{"formula": "AgTl2K3Cl6", "sg": "C2/m", "xc": "r²SCAN+rVV10", "electron m* (∥ a) [m_e]": 0.50, "electron mass parallel to the b-axis [m_e]": 0.52, "effective mass of electrons along the ab-plane normal [m_e]": 1.7}
{"formula": "KIrAsO6", "sg": "P312", "xc": "r2SCAN", "density-of-states mass of conduction electrons [m_e]": 2.3, "conduction band effective density of states Nc at 300 K [cm^-3]": 8.6e+19, "energy of the next same-spin conduction band above the lowest conduction band [eV]": 0.56, "effective mass of a hole (m*h) [m_e]": 7.9, "density-of-states mass md* for holes [m_e]": 10, "effective valence band density of states (300 K) [cm^-3]": 8.3e+20}
{"formula": "Ti3GaC", "sg": "C2/m", "xc": "r2SCAN", "ρλ along the worst axis [×10⁻¹⁶ Ω m²]": 39.9}
{"formula": "Ca3BaSe4", "sg": "P4/mmm", "xc": "r²SCAN+rVV10", "bandgap pressure coefficient αP [meV/GPa]": -50.7, "computed volume deformation potential of the band gap aV [eV]": 2.46, "computed V(∂Eg^dir/∂V) [eV]": 2.46, "bulk modulus (K) [GPa]": 48.5}